Computed values

| crystal | space group | system | theory | remark | result |
|---|---|---|---|---|---|
| tetragonal Ti₂Fe₃Al | P4/mmm | uniaxially strained by +3% along [001], zero transverse strain | optB88-vdW | - | density of states N(E) averaged over approximately E_F ± 0.2 eV 0.937 states/eV per atom |
| Ho6CoBi2 | P-62m | - | r2SCAN+rVV10 | - | 6p orbital population per Bi atom (occupied states) 3.7; mean energy of the filled bismuth 6p states measured from the Fermi level -3.04 eV |
| triclinic Y₂As₄O₉ | P-1 | - | r2SCAN meta-GGA | - | B/G 1.42; longitudinal sound velocity v_L 4.16 km/s; transverse elastic wave velocity v_t 2.51 km/s; Debye-averaged speed of sound 2.77 km/s; Debye temp. 337 K; κ_min 0.85 W/m-K |
| tetragonal CaYRhPt | P4mm | - | r2SCAN meta-GGA | - | bulk modulus 88 GPa |
| orthorhombic Ta₃W | Cmcm | - | r2SCAN meta-GGA | - | W-site V_zz 2.60 ×10²¹ V/m²; asymmetry parameter η of the W EFG tensor 0.69 |
| Ba5Ta2O9(O2) | Cmcm | - | r2SCAN meta-GGA | - | V/N 16.2 Å^3/atom |
| orthorhombic Pt₂RhS₄ | Imma | - | r2SCAN meta-GGA | - | avg. Bader vol. (Pt) 19.1 Å³; avg. Bader vol. (Rh) 13.8 Å³; avg. Bader vol. (S) 17.6 Å³ |
| RaHgO2 | R-3m | - | r2SCAN+rVV10 | - | E_form -1.70 eV per atom |
| monoclinic CaB₈O₁₁(OH)₄ | P2₁ | - | HSE06 hybrid DFT | - | computed energy gap 7.26 eV |
| tetragonal BeZnGe₂As₄ | I-4 | Al substituting for Ge, 2b site (0, 0, 0.5) | r2SCAN with HSE06 band edges | - | acceptor level (1-/0) above E_v 0.03 eV; acceptor level (1-/0) below E_c 1.28 eV |
| Nb4MoS10 | R3m | neutral Nb vacancy (site 4 of 4), 45-atom cell | r2SCAN+D3(BJ) | - | density of states N(E) averaged over approximately E_F ± 0.4 eV 0.472 states/eV per atom |
| orthorhombic CdC₁₀N₂H₈I₂ | Cmmm | - | r2SCAN+rVV10 | elastically unstable | elastic constant C11 109 GPa; elastic constant C12 5.1 GPa; elastic constant C13 9.9 GPa; elastic constant C22 22.7 GPa; elastic constant C23 8.1 GPa; elastic constant C33 22.0 GPa |
| film of CuTe (001) [Pmmn] on Gd₃GaO₆ (110) [Cmc2₁] | - | - | r2SCAN+rVV10 | this method failed a lab check: work of separation | separation work 0.38 J/m² |
| La2SbTe | Fd-3m | - | PET-MAD-S 1.6 (machine-learned potential) | - | bulk modulus 52 GPa |
| CoBPO4(OH)2 | P3121 | - | r2SCAN+U | - | 3d orbital population per Co atom (occupied states) 7.2; centroid of the occupied Co 3d PDOS (E_VBM = 0) -2.06 eV; 1s orbital population per H atom (occupied states) 0.3; centroid of the occupied H 1s PDOS (E_VBM = 0) -7.21 eV; 2p orbital population per B atom (occupied states) 1.1; centroid of the occupied B 2p PDOS (E_VBM = 0) -6.96 eV |
| KVS3 | P21/m | - | r2SCAN+rVV10 | - | V-3d N(E_F) per eV per V atom 0.12; S-3p N(E_F) per eV per S atom 0.057 |